formula, space group, functional, resistivity–mean free path product along the worst axis [×10⁻¹⁶ Ω m²]
SrMg2Au2Zn2, R-3m, r²SCAN, 23.9